Computed values

formula	space group	functional	total spin moment [μB per formula unit]
Cl₈Fe₂KTl	C2/m, #12	r2SCAN+U+rVV10	0.00